Within HSE06, CuScSn2S5 (space group Cmc21) is found to have a calculated energy gap of 1.00 eV.
Within TASK, LiNbO3-type ZnTiO3 (space group R3c) (-1.6% uniaxial strain along [1-100]) is found to have a calculated energy gap of 3.63 eV. Measurements on unstrained ZnTiO3 (R-3) find a band gap of 3.1 eV.
V2AlSb3 (space group P-4m2) was studied in r2SCAN, where its calculated energy gap equals 0.00 eV.
MgAg2ZrSe4 (space group I-42m) was studied in HSE06, where its calculated energy gap equals 2.39 eV.
LaCoSn (space group P4/nmm) was studied in PBEsol+SOC, where its calculated energy gap equals 0.00 eV.
Within HSE06+D3(BJ), C6N6O3 (space group P21) (+2.25% biaxial strain in the (001) plane) is found to have a calculated energy gap of 3.78 eV.
Within PBEsol, Ti2AlN (space group P63/mmc) (+2% uniaxial strain along [1-100]) is found to have a calculated energy gap of 0.00 eV. Experimentally, unstrained Ti2AlN (MAX phase, P63/mmc) has a band gap of 0 eV (a metal, no gap).
KCoFe2Br8 (space group P1) was studied in r²SCAN+U+rVV10, where its calculated energy gap equals 0.91 eV.
Within HSE06, Cs2Ru(NO)(C2O4)Cl3 (space group P-1) is found to have a calculated energy gap of 3.32 eV.
Sn2ZrSe6 (space group R-3) was studied in HSE06+D3(BJ), where its calculated energy gap equals 0.55 eV.
chalcopyrite MgSnSb2 was studied in HSE06, where its calculated energy gap equals 1.03 eV.
Ca3Ni2V3O12 (space group I-42d) was studied in r²SCAN+U, where its calculated energy gap equals 0.68 eV.